Task: estimate the r2SCAN result for a Hf$_3$Cu$_4$Ga$_4$(001) slab (space group Immm).
Answer: surface energy σ 2.02 J/m²